r²SCAN run on CoLa₈PdPt₂ in P2/m, No. 10 finished: density of states at the Fermi energy including spin-orbit interaction = 0.69 per eV per atom
PBEsol+D3(BJ) run on wurtzite indium antimonide in P6₃mc, No. 186, applied [0001]–[11̄00] shear of +4.5% (remark: doubtful: differences from other cells or methods may come from unequal k-meshes, smearings or other settings) finished: minimum optical phonon frequency ω_min at the Γ point (imaginary modes negative) = 22.61 cm⁻¹